Simulation summary

Calculations on YInPo₂ in R3̄m, No. 166 with r2SCAN+rVV10 yield a formation energy relative to the convex hull of 25 meV/atom, an E_coh per atom of 3.86 eV/atom, a D(EF) of 0.016 per eV per atom, a Sommerfeld constant without mass enhancement of 0.16 mJ/(mol K²), a density ρ of 7.30 g/cc and a formation energy per atom including spin-orbit coupling of -0.791 eV/atom.
With DFT-r2SCAN, we obtain for La10Sn3P3 in P-62m a formation energy relative to the convex hull of 123 meV/atom, an E_coh per atom of 4.69 eV/atom, a D(EF) of 0.78 per eV per atom, a Sommerfeld constant without mass enhancement of 29.4 mJ/(mol K²), a density ρ of 6.18 g/cc and a formation energy per atom including spin-orbit coupling of -0.990 eV/atom.
With DFT-r2SCAN, we obtain for LaCuZn in C2/m, No. 12 a formation energy relative to the convex hull of 12 meV/atom, an E_coh per atom of 3.38 eV/atom, a D(EF) of 0.54 per eV per atom, a Sommerfeld constant without mass enhancement of 3.78 mJ/(mol K²) and a density ρ of 7.13 g/cc.
With DFT-r2SCAN, we obtain for SrPdIn in P6̄2m, No. 189 a formation energy relative to the convex hull of 32 meV/atom, an E_coh per atom of 3.45 eV/atom, a D(EF) of 0.64 per eV per atom, a Sommerfeld constant without mass enhancement of 4.56 mJ/(mol K²) and a density ρ of 6.88 g/cc.
With r2SCAN+U, we obtain for CaNiGe₂O₆ in C2/c, No. 15 a S_vib(50 K) of 9 J/(mol K), a S_vib(100 K) of 40 J/(mol K), a S_vib(200 K) of 117 J/(mol K), a S_vib(298 K) of 184 J/(mol K), a S_vib(600 K) of 330 J/(mol K) and a S_vib(1000 K) of 451 J/(mol K).
Calculations on Hf₂Rh in P3̄m1, No. 164 with PBEsol+DMFT yield an electronic specific heat coefficient of 9.852 mJ/(mol K²). In experiments on Hf2Rh (Ti2Ni type, Fd-3m), the Sommerfeld coefficient is 8.16 mJ/(mol K²) (as-cast, low-temperature specific heat).
Calculations on CuAuZn₂ in P4/mmm, No. 123 with DFT-r2SCAN yield a formation energy relative to the convex hull of 16 meV/atom, an E_coh per atom of 2.72 eV/atom, a D(EF) of 0.25 per eV per atom, a Sommerfeld constant without mass enhancement of 2.32 mJ/(mol K²), a density ρ of 11.5 g/cc and a formation energy per atom including spin-orbit coupling of -0.166 eV/atom.
Calculations on K₂Co₃V₂O₈(OH)₂ in C2/m, No. 12 with r2SCAN+U yield a S_vib(50 K) of 23 J/(mol K), a S_vib(100 K) of 93 J/(mol K), a S_vib(200 K) of 243 J/(mol K), a S_vib(298 K) of 367 J/(mol K), a S_vib(600 K) of 635 J/(mol K) and a S_vib(1000 K) of 855 J/(mol K).
Calculations on HfNbSe₃Te in P3m1, No. 156 with PBEsol+DMFT yield an electronic specific heat coefficient of 8.622 mJ/(mol K²).
With DFT-r2SCAN, we obtain for MgPtAsO₆ in P3̄1c, No. 163 a constant-volume heat capacity at 50 K of 15.3 J/(mol K), a constant-volume heat capacity at 100 K of 51.3 J/(mol K), a constant-volume heat capacity at 200 K of 119.7 J/(mol K), a constant-volume heat capacity at 298 K of 160.2 J/(mol K), a constant-volume heat capacity at 600 K of 204.3 J/(mol K) and a constant-volume heat capacity at 1000 K of 216.9 J/(mol K).
With DFT-r2SCAN, we obtain for Hf₅Rh₆Pd in Immm, No. 71 a formation energy relative to the convex hull of 13 meV/atom, an E_coh per atom of 6.64 eV/atom, a D(EF) of 0.45 per eV per atom, a Sommerfeld constant without mass enhancement of 12.6 mJ/(mol K²), a density ρ of 13.45 g/cc and a formation energy per atom including spin-orbit coupling of -0.932 eV/atom.
With DFT-r2SCAN, we obtain for FeAsSe in Pmn21 a formation energy relative to the convex hull of 53 meV/atom, an E_coh per atom of 3.59 eV/atom, a D(EF) of 0.09 per eV per atom, a Sommerfeld constant without mass enhancement of 0.63 mJ/(mol K²) and a density ρ of 7.14 g/cc. Experimentally, FeAsSe (arsenopyrite type, P21/c) has a density of 7.24 g/cm³ (298 K, X-ray density).
Calculations on RhNiZn₂ in Fm3̄m, No. 225 with PBEsol+DMFT yield an electronic specific heat coefficient of 4.624 mJ/(mol K²).
Calculations on U₄FeGa₁₂ in Im3̄m, No. 229 with DFT-r2SCAN yield a formation energy relative to the convex hull of 0.0 meV/atom, an E_coh per atom of 3.95 eV/atom, a D(EF) of 0.41 per eV per atom, a Sommerfeld constant without mass enhancement of 16.7 mJ/(mol K²), a density ρ of 9.71 g/cc and a formation energy per atom including spin-orbit coupling of -0.389 eV/atom.
With PBEsol+DMFT, we obtain for ZrIrCoAl in F4̄3m, No. 216 an electronic specific heat coefficient of 22.076 mJ/(mol K²).
Calculations on Na₂MgMnF₆ in Pca2₁, No. 29 with a learned potential, harmonic, at constant volume, on a structure that the potential relaxed and DFT didn't yield a harmonic phonon heat capacity at 298 K calculated with a machine-learned potential of 215 J/(mol K).